## alpha-cadmium diphosphide
r2SCANh results
unit-cell volume: 279.5 Å³
number of atoms in the cell: 12

## SrIn2WTe6 (space group P-1)
r²SCAN results
unit-cell volume (Z = 4): 1456 Å³
volume per atom: 36.40 Å³

## IrBe3 (space group Pm-3n)
PBE results
unit-cell volume (8 atoms): 79.68 Å³

## rubidium chlorate (RbClO3) (space group R3m, #160)
HSE06 results
unit-cell volume (hexagonal axes): 281.4 Å³
number of atoms in the cell: 15
volume per atom: 18.76 Å³

## Os2NaSi2 (space group I4/mmm, #139)
r²SCAN results
unit-cell volume (Z = 2): 163.9 Å³

## AlZn2CuS4 (space group Pc, #7)
HSE06 results
unit-cell volume (Z = 2): 309.4 Å³

## RhAcSi3 (space group I4mm, #107)
PBEsol results
unit-cell volume (Z = 2): 184.4 Å³
volume per atom: 18.44 Å³

## Pb2InPd9 (space group P-3m1, #164)
PET-OMat-S (machine-learned potential) results
unit-cell volume: 205.1 Å³
number of formula units Z: 1